DFT results

LaInS3 [Pnma] by r2SCAN → unit cell volume (Z = 4) 472.2 Å³
K5Tl(CO3)Se3 [P-1] by r2SCAN → unit cell volume (Z = 2) 626.6 Å³
YSe5 [Cmcm] by r²SCAN+D4 → unit cell volume 666.5 Å³, number of formula units Z 4
AgAlTe2 [Pm] by PET-MAD-S 1.6 (machine-learned potential) → unit cell volume 445.1 Å³, number of atoms in the cell 16
MnGe2O4(AsO4) [P1] by HSE06 → unit cell volume 188.3 Å³, number of atoms in the cell 12
Y6AgS4 [C2/m] by r2SCAN → unit cell volume 515.7 Å³, number of formula units Z 2
KBF4 [F-43m] by r2SCAN → unit cell volume (Z = 4) 369.8 Å³
Gd2Fe2CP2 [C2/m] by r2SCAN → unit cell volume 220.1 Å³, number of atoms in the cell 14
CrNpO4(OH)2 [P-1] by r²SCAN+U → unit cell volume 105.0 Å³, number of atoms in the cell 10, volume per atom 10.50 Å³
ScPt5Ge [P4/mmm] by r2SCAN → unit cell volume (Z = 1) 112.8 Å³, volume per atom 16.11 Å³
CrV2WN4 [P-6m2] by r2SCAN → unit cell volume (Z = 1) 71.18 Å³
C8H6Br4 [P-1] by LDA → unit cell volume 236.5 Å³, number of atoms in the cell 18
Hf2CoCuSn2 [P-42c] by r2SCAN → unit cell volume 454.6 Å³, number of atoms in the cell 24
Hf3S [P6322] by SevenNet-0 (machine-learned potential) (remark: doubtful: it relaxed to a cell whose proportions differ from the given one's by over 8%) → unit cell volume (Z = 2) 164.8 Å³
Hf2AlC3 [P-3m1] by SevenNet-l3i5 (machine-learned potential) → unit cell volume 71.19 Å³, number of atoms in the cell 6
Ga7AlNb8O32 [Cm] by r²SCANh → unit cell volume (96 atoms) 1176 Å³
PtCuSi [Pnma] by r2SCAN → unit cell volume 172.1 Å³, number of formula units Z 4
TiWPd2Si2 [P21/m] by PBEsol → unit cell volume 171.9 Å³, number of atoms in the cell 12
YCo3NiB [P6/mmm] by PBEsol → unit cell volume 140.7 Å³, number of formula units Z 2
RbLi3Cl4 [C2/m] by r²SCAN+rVV10 → unit cell volume 373.3 Å³, number of atoms in the cell 16
PbSn(AsO4)2 [C2/m] by r2SCAN → unit cell volume (24 atoms) 347.3 Å³
BaCaF4 [R-3m] by PBEsol → unit cell volume (hexagonal axes, 18 atoms) 296.3 Å³
LiEr3Hg2 [Cmmm] by r2SCAN → unit cell volume 291.5 Å³, number of formula units Z 2, volume per atom 24.29 Å³
KCrCl3 [Pnma] by r²SCAN+rVV10 → unit cell volume 466.2 Å³, number of formula units Z 4
Ta4Ni3 [P6/mmm] by PBEsol → unit cell volume (Z = 1) 100.4 Å³, volume per atom 14.35 Å³
Ca(OH)2 [P21/c] by r2SCAN → unit cell volume 189.6 Å³, number of formula units Z 4
CuAgB2S4 [I-4] by r²SCAN+D4 → unit cell volume 239.6 Å³, number of atoms in the cell 16
RhCo7 [Fm-3m] by r2SCAN → unit cell volume (32 atoms) 364.8 Å³
InGaAs2 [R-3m] by r2SCAN → unit cell volume (hexagonal axes) 625.0 Å³, number of formula units Z 6
Sr3Sn2GeF18 [Immm] by r2SCAN → unit cell volume (48 atoms) 972.2 Å³
K2PtZn [P-3m1] by r²SCAN+rVV10 → unit cell volume 125.4 Å³, number of formula units Z 1, volume per atom 31.35 Å³
LaGa2 [P6/mmm] by SG4 → unit cell volume (Z = 1) 69.09 Å³, volume per atom 23.03 Å³